Calculated properties

compound  space group  method  result
La₂AgAl₃  #166  r2SCAN  unit cell volume (hexagonal axes) 401.9 Å³; number of atoms in the cell 18
1T-TaS₂  -  rVV10  unit cell volume 59.91 Å³; number of atoms in the cell 3; volume per atom 19.97 Å³
Mo₂O₅  #82  r2SCAN+U  unit cell volume 945.7 Å³; number of formula units Z 10
CdHg₂Te₃  #36  PBEsol  unit cell volume (Z = 4) 828.2 Å³
MgMnO₂  #156  SevenNet-0 (machine-learned potential)  unit cell volume 158.6 Å³; number of formula units Z 3; volume per atom 13.21 Å³
RaAcI5  P21/m  r2SCAN+rVV10  unit cell volume (14 atoms) 660.2 Å³
TiIr2NbO8  Cmmm  r2SCAN  unit cell volume (24 atoms) 264.4 Å³
BiVO₃  #99  MACE-MPA-0 (machine-learned potential)  unit cell volume (5 atoms) 65.74 Å³
Sr₃MgGa₃  #63  r2SCAN  unit cell volume 829.1 Å³; number of formula units Z 4
Lu3Ge4  Cmcm  r2SCAN  unit cell volume (Z = 4) 577.9 Å³; volume per atom 20.64 Å³
Cs₃GaU₃S₈  #166  r2SCAN+rVV10  unit cell volume (hexagonal axes, 45 atoms) 1394 Å³; volume per atom 30.97 Å³
CaNi₂P₄  #70  r2SCAN  unit cell volume 903.3 Å³; number of formula units Z 8